With DFT-r2SCAN, we obtain for the FeNiB(311) surface in Fmmm, #69 a r2SCAN molecular adsorption energy of H$_{2}$O of -0.53 eV.